DFT results

| compound | symmetry | functional | intrinsic coercive field [MV/cm] |
|---|---|---|---|
| RbCu2I3 | Cmcm | a symmetry test for polarity (on r²SCAN+rVV10's structure) | 0 |